Computed values

r2SCAN meta-GGA run on BaAu2Si2 (space group I4/mmm) finished: V/N = 21 Å³ per atom
r2SCAN+rVV10 run on Pnma LaLuO3(001) on F-43m SiC(110) finished: work per unit area to separate the interface into two free surfaces = 2.46 J m⁻², minimum interfacial distance = 1.65 Å, interface dipole barrier = -2.62 eV
r2SCAN meta-GGA run on SnPt2S2Se4 (space group C2/m), sheet, 1L (remark: doubtful: it includes the strain energy of another functional's geometry) finished: ΔH_f = -0.5 eV per atom
r2SCAN meta-GGA run on SrCrN3 (space group P21/m) finished: electric field gradient V_zz at Sr = 2.35 ×10²¹ V/m², strontium electric field gradient (EFG) asymmetry parameter = 0.55, size of the Sr NMR quadrupolar coupling C_Q = 17.4 MHz, highest Sr NQR frequency = 2.82 MHz, electric field gradient V_zz at Cr = -0.42 ×10²¹ V/m², chromium electric field gradient (EFG) asymmetry parameter = 0.63
r2SCAN meta-GGA run on Ir4ZnAl3 (space group Pmmm) finished: ⟨ε_2^inter⟩ (800–2500 nm) = 16
r2SCAN meta-GGA run on LaMg3Zn3 (space group P63/m) finished: orbital-resolved DOS at E_F for La 5d (eV⁻¹ per La atom) = 1.26, orbital-resolved DOS at E_F for La 4f (eV⁻¹ per La atom) = 0.15, orbital-resolved DOS at E_F for Zn 3d (eV⁻¹ per Zn atom) = 0.009
r2SCAN meta-GGA run on Hf2Zr8Ti (space group C2/m) finished: net magnetization = 0.0 μB per atom
DFT (PBEsol) run on KMgAsCl6 (space group P312) finished: lowest q = 0 optical phonon frequency ν_opt (minus sign if imaginary) = 54.85 cm^-1, mean clamped-ion dielectric constant = 3.201, directionally averaged long-wavelength refractive index = 1.789, signed birefringence (n_ε − n_ω) = -0.175
r2SCAN meta-GGA run on Zr3CoAl3Si2 (space group P-62m) finished: aluminum electric field gradient (EFG) asymmetry parameter = 0.19, size of the Al NMR quadrupolar coupling C_Q = 6.86 MHz, highest Al NQR frequency = 2.05 MHz, electric field gradient V_zz at Si = -1.95 ×10²¹ V/m², silicon electric field gradient (EFG) asymmetry parameter = 0.00
HSE06 hybrid DFT run on Rb2K2HgAs2 (space group R-3m) finished: theoretical band gap = 1.3 eV
r2SCAN+rVV10 run on Cs4NpPu3Se8 (space group R-3m) finished: ΔH_f = -1.8 eV per atom
r2SCAN+rVV10 with HSE06 band edges run on WC-type MoP(10-10)/orthorhombic Ca3SiO(001) interface (remark: this method failed a lab check: a barrier's change between two metals on one substrate) finished: electron barrier height = 0.885 eV, hole barrier height = -0.332 eV
r2SCAN+U+rVV10 run on KPbCrCl6 (space group P312) finished: electron DOS effective mass = 11 m_e, 300 K effective density of conduction-band states N_C = 9.7e+20 cm⁻³, energy difference from the first conduction band to the next with the same spin = 0.02 eV, effective mass (holes) = 16 m_e, hole DOS effective mass = 15 m_e, effective density of states for holes at room temperature = 1.5e+21 cm⁻³
r2SCAN meta-GGA run on Sr4MgSi2N6 (space group Fddd) finished: F_vib including zero-point energy at 50 K = 68 meV per atom, F_vib including zero-point energy at 100 K = 66 meV per atom, F_vib including zero-point energy at 200 K = 56 meV per atom, F_vib including zero-point energy at 298 K = 38 meV per atom, F_vib including zero-point energy at 600 K = -52 meV per atom, F_vib including zero-point energy at 1000 K = -227 meV per atom
HSE06 hybrid DFT run on bixbyite indium oxide (space group Ia-3), W_{In}–Va_{In} pair (remark: the host may rearrange around W_In–v_In(+3); shallow levels aren't counted) finished: maximum stable defect charge q = 3 e
r2SCAN meta-GGA run on NiCu2Zn5 (space group I4/mmm), (114) surface, ending in NiCu2Zn5 over NiCu2Zn5 finished: outward displacement of the outermost Cu atoms relative to the slab centre = -0.02 Å, outward displacement of the outermost Zn atoms relative to the slab centre = 0.14 Å, outward displacement of the outermost Ni atoms relative to the slab centre = -0.20 Å
HSE06 hybrid DFT run on AuCu8 (space group I4/mmm) finished: theoretical band gap = 0.0 eV
r2SCAN meta-GGA run on TiGe2O6 (space group C2/c) finished: effective electron mass at 3° to the c direction = 2.9 m_e, electron effective mass along b = 3.2 m_e, electron effective mass at 3° from the normal to the bc plane = 3.4 m_e
DFT (PBEsol) run on Zn3CdBi2P2N8 (space group P1) finished: lowest q = 0 optical phonon frequency ν_opt (minus sign if imaginary) = 73.03 cm^-1, mean clamped-ion dielectric constant = 8.253, directionally averaged long-wavelength refractive index = 2.873
TM run on AlPS2Se2 (space group C2) finished: ΔH_f = -0.5 eV per atom
r2SCAN meta-GGA run on 4H-silicon carbide (space group P63mc), As_{Si}–Ti_{Si} pair finished: binding energy E_b (energy cost of separating the pair) for (As_{Si}–Ti_{Si})^• formed from As_{Si}^• + Ti_{Si}^× = -0.03 eV, binding energy E_b (energy cost of separating the pair) for (As_{Si}–Ti_{Si})^× formed from As_{Si}^• + Ti_{Si}′ = 0.52 eV
r2SCAN meta-GGA run on BaSrLuBiO6 (space group Pc) finished: optical permittivity ε_opt = 4.51, frequency of the lowest-lying optic mode at the zone centre = 71 cm^-1, frequency of the highest optical mode at the Γ point (LO–TO splitting included) = 675 cm^-1, lowest polar transverse optical phonon frequency ω_TO = 71 cm^-1, static birefringence = 0.234
r2SCAN+U run on Mg8V5O16 (space group P1) finished: first-neighbor distance r(V–O) = 1.91 Å, first-neighbor distance r(Mg–O) = 1.96 Å
r2SCAN+rVV10 run on Cs2NpSnS4 (space group P2/m) finished: electron DOS effective mass = 7.7 m_e, 300 K effective density of conduction-band states N_C = 5.4e+20 cm⁻³, energy difference from the first conduction band to the next with the same spin = 0.02 eV, effective mass (holes) = 0.71 m_e, hole DOS effective mass = 0.84 m_e, effective density of states for holes at room temperature = 1.9e+19 cm⁻³